Calculated properties

According to MACE-MPA-0 (machine-learned potential), cobalt aluminide in P6/mmm has a unit cell volume of 82.91 Å³, a number of formula units Z of 3 and a volume per atom of 13.82 Å³. At the r²SCAN level, BeMgTe2 in I-42d shows a unit cell volume (16 atoms) of 443.8 Å³. According to LDA, YAlO3 in I4/mcm has a unit cell volume of 193.2 Å³ and a number of formula units Z of 4. According to PET-OMAD-S (machine-learned potential), AgB2LiSi2 in P-3m1 has a unit cell volume of 78.97 Å³ and a number of atoms in the cell of 6. According to PET-MAD-S 1.6 (machine-learned potential), AlIn3N4 in P-43m has a unit cell volume of 112.9 Å³ and a number of formula units Z of 1. At the PBE+D3(BJ) level, SbTe in P6_3/mmc shows a unit cell volume (Z = 2) of 150.0 Å³. According to r²SCAN, Pt3Sn2 in Pnma has a unit cell volume of 375.0 Å³ and a number of atoms in the cell of 20. According to GGA-PBEsol, Fe2MnNi5 in I4/mmm has a unit cell volume of 173.2 Å³ and a number of atoms in the cell of 16. At the HSE06+D3(BJ) level, S2Ta3 in I4/mmm (remark: doubtful: this method may have relaxed the cell to another structure than the given one) shows a unit cell volume of 153.4 Å³, a number of formula units Z of 2 and a volume per atom of 15.34 Å³. At the PET-MAD-S 1.6 (machine-learned potential) level, C6HfNb3Ta2 in P4/mmm shows a unit cell volume (12 atoms) of 136.7 Å³ and a volume per atom of 11.39 Å³. At the r²SCAN level, BrCa4IP2 in R-3m shows a unit cell volume (hexagonal axes) of 684.4 Å³ and a number of atoms in the cell of 24. According to r²SCAN, hexagonal strontium nickelate in P6_3/mmc has a unit cell volume of 118.6 Å³, a number of formula units Z of 2 and a volume per atom of 11.86 Å³. According to EAM (force field), AgFePd3 in Cmcm has a unit cell volume of 291.6 Å³ and a number of atoms in the cell of 20. According to r²SCAN, PdSn2Sr in Cmcm has a unit cell volume of 420.6 Å³ and a number of atoms in the cell of 16. According to MS2, AuGa2Ta in P4/mmm has a unit cell volume of 63.34 Å³ and a number of formula units Z of 1. According to r²SCAN, Hf2In2N in P6_3/mmc has a unit cell volume (Z = 2) of 186.8 Å³.